tetragonal germanium ditelluride (I-42d) by HSEsol → computed energy gap 0.82 eV [expt.: GeTe2 (phase not stated): optical gap = 0.84 eV (film, annealed at 60 °C, partly crystallised, Tauc plot)]
Fe6OF11 (Amm2) by r2SCAN+U → volume per atom 12.0 A^3/atom
V3Cr (Fm-3m) by MS2 → computed energy gap 0.00 eV
monoclinic MgAs2O6 (C2/c), (110) slab by r²SCAN → surface energy 0.61 J m-2
CsV2O4(IO3)3 (Ima2) by r²SCAN → cesium electric field gradient (Vzz) 5.28 ×10²¹ V/m², (Vxx − Vyy)/Vzz at the Cs site 0.19, magnitude of the Cs quadrupole coupling constant 0.438 MHz, highest Cs NQR frequency 0.094 MHz, vanadium electric field gradient (Vzz) 7.11 ×10²¹ V/m², (Vxx − Vyy)/Vzz at the V site 0.92
Tl2ScNb6Cl18 (R-3) by r²SCAN → volume per atom 23.4 A^3/atom
tetragonal CsY(BH4)4 (I4_1/a) by r²SCAN → electron effective mass in the ab plane 2.9 m_e, effective electron mass in the c direction 1.3 m_e
orthorhombic Ca2InN (Cmcm) by r²SCAN (remark: metallic, and in good metals electrons carry most of the heat) → electronic thermal conductivity κe at 300 K estimated using the Wiedemann-Franz law 7.1 W m⁻¹ K⁻¹, ratio of bulk to shear moduli (K/G) 1.44, longitudinal speed of sound 4.84 km s⁻¹, transverse sound velocity 2.91 km s⁻¹, average sound velocity 3.21 km s⁻¹, Debye temperature (ΘD) 342 K, minimum lattice thermal conductivity 0.76 W m⁻¹ K⁻¹
cesium hydride (100) [Fm-3m] deposited on copper antimony disulfide (001) [Pnma] by r2SCAN+rVV10 → separation work 0.60 J m-2, shortest interatomic distance across the interface 1.58 Å, interface dipole barrier -1.74 eV
Sr2YCu2AlO7 (Ima2) by r2SCAN+U → first-neighbor distance r(Al–O) 1.75 Å, first-neighbor distance r(Cu–O) 1.93 Å, first-neighbor distance r(Y–O) 2.34 Å, first-neighbor distance r(Sr–O) 2.45 Å
tetragonal Nb4WGe3 (I4/mcm), (101) slab, thickness t = 11.4 Å by PET-OMat-S (machine-learned potential) → surface energy 1.83 J m-2
tetragonal CsHgF (P4/nmm) by PBEsol+D3 → lowest ω_opt(Γ) (< 0 if imaginary) 31.09 1/cm